Calculated properties

r²SCAN predicts that BiNiCeH2 (space group P6_3/mmc, No. 194) (remark: the crystal is unstable) has an energy to give off H2 of 0.43 eV per molecule.